Q: What does r2SCAN meta-GGA give for Th<sub>2</sub>Tl (I4/mcm, tetragonal) (remark: metallic, and in good metals electrons carry most of the heat)?
A: The electronic contribution to the thermal conductivity at 300 K (Wiedemann–Franz law) is 16 W/(m·K), the K/μ is 2.51, the speed of longitudinal sound waves is 3.02 km s⁻¹, the transverse speed of sound is 1.54 km s⁻¹, the mean sound speed is 1.73 km s⁻¹, the Θ<sub>D</sub> is 163 K and the theoretical minimum κ<sub>L</sub> is 0.34 W/(m·K).

Q: What does r2SCAN meta-GGA give for AlSc<sub>2</sub>Zr (P4/mmm, tetragonal) (remark: metallic, and in good metals electrons carry most of the heat)?
A: The carrier thermal conductivity LσT at 300 K calculated with PBEsol is 16 W/(m·K), the K/μ is 1.61, the speed of longitudinal sound waves is 5.98 km s⁻¹, the transverse speed of sound is 3.49 km s⁻¹, the mean sound speed is 3.87 km s⁻¹, the Θ<sub>D</sub> is 413 K and the theoretical minimum κ<sub>L</sub> is 0.93 W/(m·K).

Task: estimate the r2SCAN meta-GGA result for AgCu<sub>7</sub> (P4/mmm, tetragonal) (remark: metallic, and in good metals electrons carry most of the heat).
Answer: electronic contribution to the thermal conductivity at 300 K (Wiedemann–Franz law) 340 W/(m·K), K/μ 3.05, speed of longitudinal sound waves 4.83 km s⁻¹, transverse speed of sound 2.31 km s⁻¹, mean sound speed 2.60 km s⁻¹, Θ<sub>D</sub> 336 K and theoretical minimum κ<sub>L</sub> 0.99 W/(m·K)

Task: estimate the r2SCAN meta-GGA result for Cu<sub>2</sub>Ga<sub>2</sub>MgSr (P-3m1, trigonal) (remark: metallic, and in good metals electrons carry most of the heat).
Answer: electronic contribution to the thermal conductivity at 300 K (Wiedemann–Franz law) 63 W/(m·K), K/μ 1.58, speed of longitudinal sound waves 4.67 km s⁻¹, transverse speed of sound 2.73 km s⁻¹, mean sound speed 3.03 km s⁻¹, Θ<sub>D</sub> 335 K and theoretical minimum κ<sub>L</sub> 0.78 W/(m·K)

Q: What does r2SCAN meta-GGA give for Hf3ZrPd2 (P4mm) (remark: metallic, and in good metals electrons carry most of the heat)?
A: The electronic contribution to the thermal conductivity at 300 K (Wiedemann–Franz law) is 35 W/(m·K), the K/μ is 2.49, the speed of longitudinal sound waves is 4.24 km s⁻¹, the transverse speed of sound is 2.17 km s⁻¹, the mean sound speed is 2.43 km s⁻¹, the Θ<sub>D</sub> is 269 K and the theoretical minimum κ<sub>L</sub> is 0.66 W/(m·K).

Task: estimate the r2SCAN meta-GGA result for B<sub>4</sub>V<sub>3</sub> (Immm, orthorhombic) (at 300 K) (remark: metallic, and in good metals electrons carry most of the heat; the lattice part leaves out scattering by electrons, so may be too high).
Answer: electronic contribution to the thermal conductivity at 300 K (Wiedemann–Franz law) 72 W/(m·K), lattice thermal conductivity κ<sub>L</sub> 110 W/(m·K), lattice thermal conductivity without isotope scattering 110 W/(m·K), phonon thermal conductivity for a grain size of 100 nm 33 W/(m·K), lattice thermal diffusivity 35 mm²/s, C<sub>V</sub>/V 3.09 MJ/(m³ K) and mode-heat-capacity-weighted average anharmonic linewidth as a percentage of frequency 0.42

Task: estimate the r2SCAN meta-GGA result for Al<sub>2</sub>CuHf (P4/mmm, tetragonal) (remark: metallic, and in good metals electrons carry most of the heat).
Answer: electronic contribution to the thermal conductivity at 300 K (Wiedemann–Franz law) 64 W/(m·K), K/μ 1.51, speed of longitudinal sound waves 5.49 km s⁻¹, transverse speed of sound 3.26 km s⁻¹, mean sound speed 3.61 km s⁻¹, Θ<sub>D</sub> 428 K and theoretical minimum κ<sub>L</sub> 1.1 W/(m·K)

Task: estimate the r2SCAN meta-GGA result for NbGa2Al (I-4m2) (remark: metallic, and in good metals electrons carry most of the heat).
Answer: electronic contribution to the thermal conductivity at 300 K (Wiedemann–Franz law) 34 W/(m·K), K/μ 1.30, speed of longitudinal sound waves 6.39 km s⁻¹, transverse speed of sound 3.94 km s⁻¹, mean sound speed 4.34 km s⁻¹, Θ<sub>D</sub> 517 K and theoretical minimum κ<sub>L</sub> 1.3 W/(m·K)

Task: estimate the r2SCAN meta-GGA result for In<sub>2</sub>NbTi (P4/mmm, tetragonal) (remark: metallic, and in good metals electrons carry most of the heat).
Answer: electronic contribution to the thermal conductivity at 300 K (Wiedemann–Franz law) 46 W/(m·K), K/μ 1.88, speed of longitudinal sound waves 4.80 km s⁻¹, transverse speed of sound 2.68 km s⁻¹, mean sound speed 2.98 km s⁻¹, Θ<sub>D</sub> 331 K and theoretical minimum κ<sub>L</sub> 0.79 W/(m·K)

Q: What does r2SCAN meta-GGA give for BMoTi (Cmcm, orthorhombic) (remark: metallic, and in good metals electrons carry most of the heat)?
A: The electronic contribution to the thermal conductivity at 300 K (Wiedemann–Franz law) is 68 W/(m·K), the K/μ is 1.75, the speed of longitudinal sound waves is 7.64 km s⁻¹, the transverse speed of sound is 4.35 km s⁻¹, the mean sound speed is 4.84 km s⁻¹, the Θ<sub>D</sub> is 626 K and the theoretical minimum κ<sub>L</sub> is 1.7 W/(m·K).

Task: estimate the r2SCAN meta-GGA result for TiW3 (P4/mmm) (remark: metallic, and in good metals electrons carry most of the heat).
Answer: electronic contribution to the thermal conductivity at 300 K (Wiedemann–Franz law) 77 W/(m·K), K/μ 3.47, speed of longitudinal sound waves 4.79 km s⁻¹, transverse speed of sound 2.18 km s⁻¹, mean sound speed 2.46 km s⁻¹, Θ<sub>D</sub> 292 K and theoretical minimum κ<sub>L</sub> 0.81 W/(m·K)

Task: estimate the r2SCAN meta-GGA result for Hf<sub>2</sub>Te (C2/m, monoclinic) (remark: metallic, and in good metals electrons carry most of the heat).
Answer: electronic contribution to the thermal conductivity at 300 K (Wiedemann–Franz law) 6.3 W/(m·K), K/μ 2.02, speed of longitudinal sound waves 3.56 km s⁻¹, transverse speed of sound 1.94 km s⁻¹, mean sound speed 2.17 km s⁻¹, Θ<sub>D</sub> 223 K and theoretical minimum κ<sub>L</sub> 0.50 W/(m·K)

Task: estimate the r2SCAN meta-GGA result for Al<sub>3</sub>GeLa (I4mm, tetragonal) (remark: metallic, and in good metals electrons carry most of the heat).
Answer: electronic contribution to the thermal conductivity at 300 K (Wiedemann–Franz law) 33 W/(m·K), K/μ 2.62, speed of longitudinal sound waves 4.91 km s⁻¹, transverse speed of sound 2.47 km s⁻¹, mean sound speed 2.77 km s⁻¹, Θ<sub>D</sub> 300 K and theoretical minimum κ<sub>L</sub> 0.73 W/(m·K)